Calculated properties

Calculations on orthorhombic Ga₃P₂As (space group Imm2, #44) with PET-OMAD-S (machine-learned potential) yield a volume of the conventional unit cell of 251.0 Å³ and a number of formula units Z of 2.

Calculations on hexagonal ZrN (space group P6₃/mmc, #194) with MACE-MPA-0 (machine-learned potential) yield a volume of the conventional unit cell of 50.26 Å³ and a number of formula units Z of 2.

Calculations on orthorhombic Sc₂ZrFe (space group Cmcm, #63) with LDA yield a volume of the conventional unit cell of 297.4 Å³ and a number of formula units Z of 4.

Calculations on monoclinic NaRhP₂O₇ (space group P2₁, #4) with r²SCAN yield a volume of the conventional unit cell (Z = 2) of 260.9 Å³.

Calculations on trigonal MoReS₄ (space group P3̄m1, #164) with PBE+D3(BJ) yield a volume of the conventional unit cell (Z = 2) of 204.6 Å³.

With rev-vdW-DF2, we obtain for trigonal TlBa₂BiAsF₅ (space group P3m1, #156) a volume of the conventional unit cell (Z = 1) of 239.2 Å³.

With rev-vdW-DF2, we obtain for P4SeS5 (space group P1) (remark: doubtful: it relaxed to a cell whose proportions differ from the given one's by over 8%) a volume of the conventional unit cell (20 atoms) of 447.6 Å³ and a volume per atom of 22.38 Å³.

With r²SCAN, we obtain for rhombohedral In₂B₂P₃As (space group R3m, #160) a volume of the conventional unit cell (hexagonal axes) of 451.2 Å³ and a number of atoms in the cell of 24.

Calculations on monoclinic ScAuSi (space group P2₁/m, #11) with r²SCAN yield a volume of the conventional unit cell of 312.1 Å³ and a number of atoms in the cell of 18.

Calculations on tetragonal La₂NdAg (space group I4/mmm, #139) with PET-OMat-S (machine-learned potential) yield a volume of the conventional unit cell (16 atoms) of 507.4 Å³.

Calculations on tetragonal Zr₄CoGa (space group P4/mcc, #124) with GGA-PBEsol yield a volume of the conventional unit cell (12 atoms) of 225.5 Å³.

Calculations on hexagonal ZrTiAl (space group P6₃/mmc, #194) with r²SCAN yield a volume of the conventional unit cell (6 atoms) of 111.4 Å³.

Calculations on Li2FeP4O12 (space group Pnna) with HSE06 yield a volume of the conventional unit cell of 924.2 Å³ and a number of formula units Z of 4.

Calculations on Sn5SbAs6 (space group Cm) with PET-OMAD-S (machine-learned potential) yield a volume of the conventional unit cell (Z = 2) of 589.6 Å³.

Calculations on monoclinic RbHgF₂Br (space group P2₁/m, #11) with r²SCAN+D3(BJ)-ATM yield a volume of the conventional unit cell (10 atoms) of 248.5 Å³.

Calculations on rhombohedral Mg₂Co₃Si (space group R3̄m, #166) with r²SCAN yield a volume of the conventional unit cell (hexagonal axes, Z = 3) of 238.3 Å³.

With r²SCAN, we obtain for orthorhombic BaCaSi (space group Pnma, #62) a volume of the conventional unit cell (Z = 4) of 396.6 Å³.

Calculations on tetragonal GaAlP₂ (space group P4̄m2, #115) with r²SCAN yield a volume of the conventional unit cell of 81.68 Å³ and a number of formula units Z of 1.

Calculations on cubic NbC (space group F4̄3m, #216) with GGA-PBE yield a volume of the conventional unit cell of 114.2 Å³ and a number of atoms in the cell of 8.

With r²SCAN, we obtain for WMoSi4 (space group Cmme) a volume of the conventional unit cell of 321.8 Å³, a number of formula units Z of 4 and a volume per atom of 13.41 Å³.

With r²SCAN, we obtain for tetragonal Y₂CoOs₃Si₄ (space group P4mm, #99) a volume of the conventional unit cell (10 atoms) of 161.3 Å³.

Calculations on rhombohedral InGaZnO₄ (space group R3m, #160) with PET-OMAD-S (machine-learned potential) yield a volume of the conventional unit cell (hexagonal axes, 21 atoms) of 245.6 Å³.

Calculations on orthorhombic Sr₃PdSb₂ (space group Pnma, #62) with r²SCANh yield a volume of the conventional unit cell (Z = 4) of 769.7 Å³ and a volume per atom of 32.07 Å³.

Calculations on monoclinic Sc₂SSe₂ (space group C2/m, #12) with GGA-PBEsol yield a volume of the conventional unit cell (20 atoms) of 443.2 Å³.

Calculations on rhombohedral AlGaPbBr₆ (space group R3, #146) with LDA yield a volume of the conventional unit cell (hexagonal axes, 27 atoms) of 790.5 Å³.

Calculations on trigonal Rh₄S₃OCl₄ (space group P3m1, #156) with rVV10 yield a volume of the conventional unit cell of 224.8 Å³ and a number of atoms in the cell of 12.

Calculations on HfGeS4 (space group I41/a) with r²SCAN yield a volume of the conventional unit cell (24 atoms) of 464.4 Å³.

With PET-OMat-S (machine-learned potential), we obtain for rhombohedral Ga₇Te₁₀ (space group R32, #155) a volume of the conventional unit cell (hexagonal axes) of 3428 Å³ and a number of formula units Z of 6.

Calculations on stannite Cu₂ZnSnSe₄ with RPBE yield a volume of the conventional unit cell (16 atoms) of 397.9 Å³.

Calculations on trigonal MgZnO₂ (space group P3m1, #156) with GGA-PBEsol yield a volume of the conventional unit cell of 47.43 Å³ and a number of formula units Z of 1.

With r²SCAN, we obtain for monoclinic InGaSb₂ (space group Cm, #8) a volume of the conventional unit cell of 511.3 Å³ and a number of formula units Z of 4.

With r²SCAN, we obtain for Hf2TiN (space group P63/mmc) a volume of the conventional unit cell of 129.1 Å³ and a number of formula units Z of 2.